Computed values

According to DFT (r2SCAN), Fe substituting for Ru (site 1 of 2) in Ru4RhAl5 (P4/mmm) (1 in 16) has a substitution energy of 0.8 eV. At the r2SCAN+rVV10 level, orthorhombic Rb2MgGaSb2 (rubidium magnesium gallium antimonide) (Ibam) shows a reflectance (λ = 450 nm) of 32 %, a reflectance (λ = 550 nm) of 38 %, a reflectance (λ = 633 nm) of 41 % and a reflectance (λ = 650 nm) of 40 %. At the DFT (r2SCAN) level, cubic Fe2NbGe (iron niobium germanide) (Fm-3m) shows a Ge 4p orbital occupancy per atom of 3.1 and a DOS-weighted average of E − EF over occupied Ge 4p states of -4.65 eV. According to DFT (r2SCAN), FeNi2ZnC (P4/mmm) has a zinc electric field gradient (Vzz) of 1.58 ×10²¹ V/m², an EFG asymmetry parameter η at the Zn site of 0.00, an unsigned quadrupole coupling constant (QCC) of Zn of 4.66 MHz, a highest Zn NQR frequency of 1.40 MHz, a carbon electric field gradient (Vzz) of -0.37 ×10²¹ V/m² and an EFG asymmetry parameter η at the C site of 0.00. According to r2SCAN+rVV10, triclinic Au4MoTe4 (gold molybdenum telluride) (P-1) has a V/N of 24 Å3/atom. At the DFT (r2SCAN) level, Ba2Pd3PtIn4 (P-4m2) shows an interband ε2 at 3 eV of 6.6 and an interband ε2 at 5 eV of 4.7. According to DFT (r2SCAN), tetragonal Hf2RhIn intermetallic (P4/mmm) has an interband ε2 at 3 eV of 16 and an interband ε2 at 5 eV of 13. According to DFT (r2SCAN), TiNiSi-type LaPdSn has a La 5d PDOS at EF (states/eV/La atom) of 0.84, a La 4f PDOS at EF (states/eV/La atom) of 0.11, a Pd 4d PDOS at EF (states/eV/Pd atom) of 0.36, a Sn 5s PDOS at EF (states/eV/Sn atom) of 0.038 and a Sn 5p PDOS at EF (states/eV/Sn atom) of 0.89. At the PET-OMat-S (machine-learned potential) level, tetragonal InNiSn intermetallic (P42/mmc) shows a V/N of 21 Å3/atom. According to r2SCAN+rVV10, glassy Ge27Te26Se26S21 (remark: a learned potential made the glass; this method failed its lab check; its conductivities tend to be low) has a thermal conductivity at 100 K from Allen-Feldman theory of 0.117 W/(m·K), a thermal conductivity at 150 K from Allen-Feldman theory of 0.124 W/(m·K), a thermal conductivity at 200 K from Allen-Feldman theory of 0.127 W/(m·K), a thermal conductivity at 250 K from Allen-Feldman theory of 0.128 W/(m·K), a thermal conductivity at 400 K from Allen-Feldman theory of 0.130 W/(m·K) and a thermal conductivity at 500 K from Allen-Feldman theory of 0.131 W/(m·K). According to DFT-LDA, tetragonal TiMoCu intermetallic (P4/nmm) (+1.5% biaxial strain in the (100) plane, other dimensions held) has a density of states N(E) averaged over approximately EF ± 0.2 eV of 0.556 states/eV per atom. According to DFT (r2SCAN), tetragonal LaTaRu2 intermetallic (P4/mmm) has a V/N of 19 Å3/atom. According to DFT (r2SCAN), hexagonal Tl3AsO4 (thallous arsenate) (P63) (at 300 K) has an a-axis κph within one 100 nm crystallite of 0.42 W/(m·K), a lattice contribution to the thermal conductivity along b within one grain of size 100 nm of 0.42 W/(m·K) and a c-axis κph within one 100 nm crystallite of 0.88 W/(m·K). At the DFT (r2SCAN) level, monoclinic ScNbO4 (scandium orthoniobate) (C2/c) shows a formation energy from the elements of -3.3 eV per atom. According to DFT (r2SCAN), monoclinic ZnZrNb2O8 (zinc zirconium niobium oxide) (P2) (at 300 K) has a v_median of heat carriers along the axis of smallest κ of 1.9 km s⁻¹ and a median lifetime of heat-carrying phonons along the direction of lowest thermal conductivity of 4.3 ps. At the r2SCAN with spin–orbit coupling level, conduction electrons in hexagonal ScAgGe (scandium silver germanide) (P-62m) (remark: The undoped crystal's own electrons and holes change the coefficient by 10 μV/K or more up to 10²¹ per cm³ at 300 K, up to 10²¹ at 600 K and up to 10²¹ at 900 K, and the second set's often at heavier doping and lower temperature too. Those values, of which some even have their sign reversed, hang on the overlap, and on giving electrons and holes the same relaxation time. r2SCAN can close a real gap. HSE06 gives these bands no gap) shows a largest ratio of power factor to scattering time at 300 K of 1.3 ×10¹⁰ W/(m K² s), a largest ratio of power factor to scattering time at 600 K of 2.7 ×10¹⁰ W/(m K² s) and a largest ratio of power factor to scattering time at 900 K of 2.6 ×10¹⁰ W/(m K² s). At the DFT (r2SCAN) level, monoclinic SiP2O7 (P21/c) (at 300 K) shows a frequency below which phonons contribute 50% of κL in 100 nm grains of 145 cm^-1 and a frequency below which phonons contribute 90% of κL in 100 nm grains of 392 cm^-1. At the BEEF-vdW level, monoclinic Ba2GeS2Se2 (P21/m) shows a hole conductivity effective mass (directional harmonic mean) of 0.750 m_e. According to r2SCAN with spin–orbit coupling, holes in half-Heusler TiIrAs (F-43m) (remark: The undoped crystal's own electrons and holes change the coefficient by 10 μV/K or more up to 10¹⁸ per cm³ at 900 K, and the second set's often at heavier doping and lower temperature too. Those values hang on the gap, and on giving electrons and holes the same relaxation time. r2SCAN usually makes a gap too narrow. HSE06 gives these bands a gap of 1.42 eV) has a largest ratio of power factor to scattering time at 300 K of 7.9 ×10¹⁰ W/(m K² s), a largest ratio of power factor to scattering time at 600 K of 33 ×10¹⁰ W/(m K² s) and a largest ratio of power factor to scattering time at 900 K of 70 ×10¹⁰ W/(m K² s). At the hybrid DFT (HSE06) level, rhombohedral CeAg3Br8 (cerium silver bromide) (R-3m) shows a largest sphere-integrated Br moment magnitude of 0.18 μB and a largest sphere-integrated Ag moment magnitude of 0.12 μB. According to DFT (r2SCAN), the (1 2 -1) surface plane of monoclinic Y2Si2O7 (YDS) (P21/m) (2 O termination above 2 O and O, from the bulk band edges) has a CBM depth below vacuum of 2.8 eV. According to hybrid DFT (HSE06), the Si0.5Ge0.5/Si(001) heterojunction with Cu incorporated interstitially at the interface (1.69×10¹⁴ per cm²) (remark: another sort of site lies lower; the alloy is an ordered stand-in) has an energy change on moving the impurity from bulk silicon to the interface of -0.01 eV, a ΔE_seg (Si0.5Ge0.5 bulk → interface) of -0.21 eV and a partition energy ΔE_part (Si0.5Ge0.5 − Si) of 0.20 eV. According to r2SCAN+rVV10, cubic caesium tin bromide has a linear pressure coefficient of Eg of -252 meV/GPa, a calculated hydrostatic deformation potential of the gap (dE_g/dlnV) of 6.00 eV, a calculated direct band gap deformation potential ∂Eg,dir/∂ln V of 6.00 eV and a bulk modulus −V(∂P/∂V) of 23.8 GPa. According to r2SCAN+U shifted to the HSE06 gap, Mn6O7F5 (C2) has a calculated onset energy in excess of the band gap Eg of 0.13 eV, a direct absorption onset at α = 10 μm⁻¹ of 3.01 eV, a direct contribution to the absorption coefficient at 589 nm of 0.00 per μm and a maximum theoretical PV efficiency for a 0.5-micrometer-thick absorber (direct absorption only) of 10.0 %. At the hybrid DFT (HSE06) level, Mg 2p3/2 core-level photoemission in trirutile-type magnesium ditantalate shows a core-level binding energy referenced to the VBM of 47.10 eV. At the DFT (r2SCAN) level, VCoPt6 (P4/mmm) shows a V/N of 15 Å3/atom. According to r2SCAN+rVV10, orthorhombic BaZnF4(010)/tetragonal CuInS2(101) has a separation work of 0.337 J m⁻², a minimum distance across the interface d_min of 2.10 Å and an interfacial dipole energy of -0.467 eV. At the DFT (r2SCAN) level, GaAlN2 (I-42d) (at 300 K) shows a frequency below which phonons contribute 50% of κL in 100 nm grains of 149 cm^-1 and a frequency below which phonons contribute 90% of κL in 100 nm grains of 329 cm^-1. At the DD-RSH-CAM level, the point defect I_Te in trigonal ScSiTe3 (P-31m) shows a donor level (+/0) above Ev of 1.33 eV and a donor level (+/0) below Ec of 0.05 eV. According to DFT (r2SCAN), CaPdGa6 (P4/mmm) has a ρ × λ (worst axis) of 28.8 ×10⁻¹⁶ Ω m². According to r2SCAN+rVV10, cubic Mg2Sn(111)/cubic Rb2PtCl6(111), lattice match 2 has a separation work of 0.971 J m⁻², a minimum distance across the interface d_min of 2.30 Å and an interfacial dipole energy of -2.47 eV. At the DFT (PBEsol) level, Cu2AgIn4 (R-3m) shows a density of states N(E) averaged over approximately EF ± 0.2 eV of 0.358 states/eV per atom, an arithmetic mean of the Voigt and Reuss shear moduli of 25.84 GPa, a VRH-averaged elastic modulus E of 69.51 GPa, a C11 of 99.27 GPa, a C12 of 63.62 GPa and a C13 of 54.75 GPa.